{"formula": "Rb3Al2(PO4)3", "sg": "Cmc21", "xc": "HSE06", "calculated band-gap energy [eV]": 6.28}
{"formula": "spinel MgV2O4", "xc": "PBEsol+SOC", "remark": "not the ground state", "calculated band-gap energy [eV]": 0.00}
{"formula": "Cu4CdAl", "sg": "#12", "case": "lattice fixed to that of Cu4ZnAl", "xc": "HSE06", "calculated band-gap energy [eV]": 0.00}
{"formula": "Na3Sc2AlSe6", "sg": "#12", "xc": "r2SCAN", "calculated band-gap energy [eV]": 1.63}
{"formula": "Cd3CaO4", "sg": "#65", "case": "+1% biaxial (001) strain at constant perpendicular cell length", "xc": "B1WC", "calculated band-gap energy [eV]": 1.31}
{"formula": "MgGaAlSiN4", "sg": "#7", "xc": "HSE06", "calculated band-gap energy [eV]": 5.12}
{"formula": "K3TeH", "sg": "#221", "xc": "RS-DDH", "calculated band-gap energy [eV]": 4.59}
{"formula": "Sr2Pd5Ga3", "sg": "#72", "xc": "r2SCAN", "calculated band-gap energy [eV]": 0.00}
{"formula": "Zn4NiAu", "sg": "#123", "case": "lattice fixed to that of Pt4NiAu", "xc": "r2SCAN-L", "calculated band-gap energy [eV]": 0.00}
{"formula": "ordered Cs1.5K0.5S", "sg": "#115", "xc": "DD-PBE0", "calculated band-gap energy [eV]": 3.87}
{"formula": "K2CaZn2Se4", "sg": "#12", "xc": "HSE06", "calculated band-gap energy [eV]": 2.77}
{"formula": "ordered Hf0.5Ti0.5O2", "sg": "#113", "xc": "HSE06", "calculated band-gap energy [eV]": 3.94, "measured": "Hf0.5Ti0.5O2 (orthorhombic, Pbcn): optical gap 3.42 eV (film, as deposited, indirect allowed transition, XPS Hf:Ti 0.48:0.52, optical absorption)"}
{"formula": "BeGaVO4", "sg": "Cmcm", "xc": "r2SCAN+U", "calculated band-gap energy [eV]": 1.74}
{"formula": "TlCdCrF6", "sg": "#74", "xc": "HSE06", "calculated band-gap energy [eV]": 5.10}
{"formula": "Cd2TiO4", "sg": "#227", "xc": "HSE06", "calculated band-gap energy [eV]": 3.93}
{"formula": "Y2Ga3Ge2", "sg": "#12", "xc": "r2SCAN", "calculated band-gap energy [eV]": 0.00}
{"formula": "Li2ZnSiS4", "sg": "#7", "xc": "HSE06", "calculated band-gap energy [eV]": 4.70, "measured": "Li2ZnSiS4 (orthorhombic): band gap 3.9 eV"}
{"formula": "RbLi2Mg2F7", "sg": "#139", "xc": "HSE06", "calculated band-gap energy [eV]": 9.72}
{"formula": "LaThMo2O7", "sg": "Imma", "xc": "r2SCAN+U", "calculated band-gap energy [eV]": 0.52}
{"formula": "Zn2SiSe4", "sg": "#227", "xc": "optPBE-vdW", "calculated band-gap energy [eV]": 0.00}
{"formula": "ordered Hf0.5Ti0.5NBr", "sg": "#25", "xc": "HSE06", "calculated band-gap energy [eV]": 2.06}
{"formula": "RbPSe6", "sg": "Pca21", "case": "on the r2SCAN+rVV10 structure", "xc": "PBE0", "calculated band-gap energy [eV]": 3.35}
{"formula": "Ba2Ca2BiTe2Br", "sg": "#139", "xc": "B1WC", "calculated band-gap energy [eV]": 1.19}
{"formula": "Mg6Se5S", "sg": "#12", "xc": "r2SCAN", "calculated band-gap energy [eV]": 2.55}